compound & symmetry & method & remark & extinction coefficient at 589 nm \\
\hline
tetragonal W$_{3}$MoO$_{12}$ & I4mm, no. 107 & GW (G0W0@r²SCAN) & doubtful & 0.088 \\